First-principles data

Na2Cr2O7 (P-31m, trigonal) / GGA-PBE / magnetic moment per formula unit 0.00 μB
ZnGe5P2 (P-4m2) / r2SCAN meta-GGA / magnetic moment per formula unit 0.00 μB
SrFe2Ge2O7 (Cmcm, orthorhombic) / r2SCAN meta-GGA / magnetic moment per formula unit 0.00 μB
NaLuTi2O6 (Pmn2_1, orthorhombic) / r2SCAN meta-GGA / magnetic moment per formula unit 0.00 μB